First-principles data

crystal  symmetry  functional  result
tetragonal RhCu8  I4/mmm  DFT (r2SCAN)  unit cell volume 211.6 Å³; number of atoms in the cell 18
orthorhombic CoNi5PdSb  I212121  DFT (PBEsol)  unit-cell volume (Z = 4) 386.0 Å³
monoclinic Mg5NiO6  C2/m  r²SCAN+rVV10  unit cell volume (Z = 2) 220.1 Å³
trigonal Pb3Zn5S6Te2  P3m1  r²SCAN+rVV10+SOC  cell volume (16 atoms) 420.9 Å³
FeNiSi  Pnma  r²SCAN+rVV10  volume of the unit cell (Z = 4) 135.4 Å³
monoclinic Bi3As5Se12  Pm  PET-OMAD-S (machine-learned potential)  unit-cell volume (Z = 1) 516.4 Å³; volume per atom 25.82 Å³
YMoN2  P63/mmc  DFT (r2SCAN)  conventional cell volume 94.48 Å³; number of atoms in the cell 8
rhombohedral BiMgFe2O6  R3  r²SCAN+U  conventional cell volume (hexagonal axes) 339.3 Å³; number of atoms in the cell 30
rock-salt VN  Fm-3m  GFN1-xTB (tight binding)  volume of the unit cell (Z = 4) 66.62 Å³
triclinic Ni2InAlO5  P-1  r²SCAN+U  unit cell volume 382.7 Å³; number of atoms in the cell 36
orthorhombic copper (Cu)  Cmcm  MACE-MPA-0 (machine-learned potential)  unit cell volume 50.55 Å³; number of atoms in the cell 4; volume per atom 12.64 Å³
trigonal CsKPdF6  P3m1  DFT (r2SCAN)  cell volume 156.4 Å³; number of atoms in the cell 9; volume per atom 17.38 Å³